DFT results

NASICON-type TlTi2(PO4)3, at 300 K
functional: r²SCAN
lattice thermal conductivity along the a axis within a single 100 nm grain: 1.7 W m⁻¹ K⁻¹
b-axis lattice thermal conductivity of a single 100 nm grain: 1.7 W m⁻¹ K⁻¹